ScInBiO2 (I4mm) by PBEsol (remark: doubtful: the cell and its end members may not have kept one structure) → excess enthalpy over a mechanical mixture of I4/mmm Sc$_2$BiO$_2$ and I4/mmm In$_2$BiO$_2$ 6.699 meV/atom